MgSiAsP (#24) by DFT (r2SCAN) -> unit-cell volume 353.1 Å³, number of formula units Z 4
Pt₂Ni₃ (#6) by DFT (PBEsol) -> unit-cell volume 124.5 Å³, number of formula units Z 2